Simulation summary

We ran r2SCAN+rVV10 on ML α-In₂Se₃ (tetrahedral In down) contacted by PdBi₂ and found that its ideal work of separation (unrelaxed) is 0.321 J/m^2, its monolayer–substrate separation is 3.369 Å, its work function Φ of the contact is 3.826 eV and its vacuum level shift on adding the 2D layer is 1.668 eV.

We ran r²SCAN on tetragonal Fe₂AlSi [P4/mmm, No. 123] and found that its net spin moment is 0.10 μB per atom.

We ran r²SCAN on Ba2PdIn3 [Cm] and found that its average Ba Bader charge is 1.20 e, its average Pd Bader charge is -1.03 e and its average In Bader charge is -0.46 e.

We ran r²SCAN on CaPd2In4 [Pnma] and found that its per-atom electron population of the occupied Pd(4d) states is 9.4, its occupied Pd 4d band center relative to the Fermi level is -3.25 eV, its per-atom electron population of the occupied In(5s) states is 1.2, its occupied In 5s band center relative to the Fermi level is -5.61 eV, its per-atom electron population of the occupied In(5p) states is 2.1 and its occupied In 5p band center relative to the Fermi level is -2.92 eV.

When tetragonal Na₅Ho₄Si₄O₁₆F [I4̄, No. 82] is calculated with r²SCAN (remark: 4f levels left out), the calculated band gap is 5.70 eV.

We ran r²SCAN on RhTi2S4 [C2/m] and found that its PDOS(EF) of rhodium 4d orbitals per eV per atom of Rh is 0.93, its PDOS(EF) of titanium 3d orbitals per eV per atom of Ti is 0.94 and its PDOS(EF) of sulfur 3p orbitals per eV per atom of S is 0.17.

When rhombohedral Ag₂PtF₆ [R3̄, No. 148] is calculated with r2SCAN+rVV10, the silver electric field gradient (Vzz) is 3.44 ×10²¹ V/m², the asymmetry parameter of the electric field gradient at Ag is 0.00, the fluorine electric field gradient (Vzz) is 19.6 ×10²¹ V/m² and the asymmetry parameter of the electric field gradient at F is 0.03.

Measurements on BeTe (F-43m) find a band gap of 2.8 eV. When rhombohedral beryllium telluride [R3̄m, No. 166] is calculated with HSE, the calculated band gap is 2.64 eV.

We ran HSE on monoclinic Li₄AlTcO₆ [C2, No. 5] and found that its calculated band gap is 1.34 eV.

As measured, the interface of GaAs with AlAs has a conduction band offset of 0.29 eV (AlAs's edge is the higher, 300 K) and a valence band offset of 0.44 eV (in size, photoemission). When the AlAs/GaAs heterojunction, (001) orientation, at the in-plane lattice constant of Al₀.₁₂₅Ga₀.₈₇₅As is calculated with HSE06 with spin–orbit coupling, the conduction-band edge of GaAs above that of AlAs is -0.085 eV, the valence-band edge of AlAs above that of GaAs is -0.589 eV, the calculated band gap Eg of AlAs is 1.974 eV and the calculated band gap Eg of GaAs is 1.300 eV.

We ran r²SCAN on tetragonal MnPd₇As₂ [I4/mmm, No. 139] and found that its per-atom electron population of the occupied Mn(3d) states is 5.4, its occupied Mn 3d band center relative to the Fermi level is -3.05 eV, its per-atom electron population of the occupied Pd(4d) states is 9.3, its occupied Pd 4d band center relative to the Fermi level is -3.18 eV, its per-atom electron population of the occupied As(4s) states is 1.6 and its occupied As 4s band center relative to the Fermi level is -12.27 eV.

We ran r2SCAN+rVV10 on orthorhombic RbSrCl₃ [Pnma, No. 62] and found that its bulk modulus B0 is 23 GPa.